Calculated properties

- Sc3NbN4 in Cmmm: PBEsol+DMFT linear specific heat coefficient γ 4.856 mJ/(mol K²)
- MnB4 in #71, (100)-plane biaxial strain: +2.4%, cell clamped out of plane: PBEsol+DMFT linear specific heat coefficient γ 9.720 mJ/(mol K²)